SevenNet-l3i5 (machine-learned potential) predicts that SrAgBi (F-43m) has a unit-cell volume of 374.0 Å³ and a number of formula units Z of 4.